formula	symmetry	case	method	remark	result
Be2SnSiAs4	I-4	Va_Si, in the growth that favours it most	r2SCAN with HSE06 band edges	further charges may be stable	defect formation energy at mid-gap 1.63 eV
CsNd3Se4	P63/mmc	-	r2SCAN+rVV10, from the optical spectrum	-	intraband plasma frequency 3.15 eV
Sc4SnSb2Se	I-42m	-	r2SCAN	doubtful	direction-averaged hole mass mh (harmonic mean) 1.174 mₑ
Ag2MnTeO6	R3	-	r2SCAN+U	-	volumetric mass density 6.44 g cm⁻³
defect chalcopyrite zinc gallium telluride	-	-	r2SCAN+rVV10	-	εs 11.6
Ba2TiS4	Pnma	Va_S, site 8d at 0.17 0.51 0.65	r2SCAN+rVV10 with HSE06 band edges	further charges may be stable; From another starting structure this defect rearranged the whole cell, so a lower form exists, its energies are upper limits, and its levels may be wrong	0–0 transition energy for electron capture starting from charge state +2 2.22 eV; lattice relaxation energy for electron capture by the +2 charge state 0.53 eV; mean phonon energy ħω for electron capture at q = +2 31 meV; lower bound on the Huang–Rhys factor S for electron capture in charge state +2 17.1; classical barrier for nonradiative electron capture in the +2 charge state 1.37 eV; emission maximum assuming radiative electron capture by a center of charge +2 1.70 eV
BaSe2F10	C2/c	electrons as charge carriers	r2SCAN+SOC	-	thermoelectric power (TEP) at 600 K with doping of 1e+18 per cubic centimetre -750 μV K⁻¹; thermoelectric power (TEP) at 600 K with doping of 1e+19 per cubic centimetre -552 μV K⁻¹; thermoelectric power (TEP) at 600 K with doping of 1e+20 per cubic centimetre -354 μV K⁻¹; thermoelectric power (TEP) at 600 K with doping of 1e+21 per cubic centimetre -159 μV K⁻¹
Ba2LaTaO6	P21/c	La vacancy	r2SCAN with HSE06 band edges	further charges may be stable	unpaired-electron count n_unp at a net charge of +3 0.00; unpaired-electron count n_unp at a net charge of +2 1; unpaired-electron count n_unp at a net charge of -3 0.00
CH on Mo0.25W0.75Se2	-	-	r2SCAN+rVV10 with HSE06 band edges	-	conduction band step from Mo0.25W0.75Se2 to CH 2.53 eV
ScMg3In	R3m	-	r2SCAN	-	spectral reflectance R(λ) at 450 nm 55 %; spectral reflectance R(λ) at 550 nm 63 %; spectral reflectance R(λ) at 633 nm 65 %; spectral reflectance R(λ) at 650 nm 65 %
Zr2TiPd	Cmcm	-	r2SCAN	-	ΔHf -0.26 eV atom⁻¹
Ba2SbSnP(010) surface	P21/m	6.9 Å film	PBEsol	-	surface EA 2.62 eV
V2PdPt3(110) surface	Pmm2	V2PdPt3 termination above V2PdPt3	r2SCAN	-	workfunction 4.90 eV
lead selenate(001) surface	I41/a	-	r2SCAN	-	surface energy σ 0.34 J m-2
YbMoO4Cl	P-1	at 300 K	r2SCAN	-	cutoff frequency for 50% of the phonon heat transport 41 cm-1; cutoff frequency for 90% of the phonon heat transport 170 cm-1
wurtzite InSb	P63mc	-	r2SCAN+SOC	The undoped crystal's own electrons and holes change the coefficient by 10 μV/K or more up to 10¹⁹ per cm³ at 300 K, up to 10¹⁹ at 600 K and up to 10¹⁹ at 900 K, and the second set's often at heavier doping and lower temperature too. Those values, of which some even have their sign reversed, hang on the gap, and on giving electrons and holes the same relaxation time. r2SCAN can close a real gap. HSE06 gives these bands a gap of 0.12 eV	intrinsic electrical conductivity divided by the relaxation time at 300 K 0.31 ×10¹⁸ per Ω m s; intrinsic electrical conductivity divided by the relaxation time at 600 K 0.89 ×10¹⁸ per Ω m s; intrinsic electrical conductivity divided by the relaxation time at 900 K 1.7 ×10¹⁸ per Ω m s